Q: What does r²SCAN give for Ba3ScHf2O9 in P-3m1?
A: The bulk modulus B is 152 GPa.

Q: What does r²SCAN give for AgAl2CuSe4 in I-4?
A: The minimum optical phonon frequency ω_min at the Γ point (imaginary modes negative) is 43.34 cm-1.

Q: What does r²SCAN give for In3Ni5Sn2 in Cmcm?
A: The number of electrons in occupied 3d states per Ni atom is 8.9, the centroid of the occupied Ni 3d PDOS (E_F = 0) is -1.86 eV, the number of electrons in occupied 5s states per In atom is 1.1, the centroid of the occupied In 5s PDOS (E_F = 0) is -6.27 eV, the number of electrons in occupied 5p states per In atom is 2.2 and the centroid of the occupied In 5p PDOS (E_F = 0) is -4.01 eV.

Q: What does r²SCAN give for perovskite GaO3Y in Pnma?
A: The clamped-ion permittivity ε_∞ computed with the r2SCAN functional is 4.20.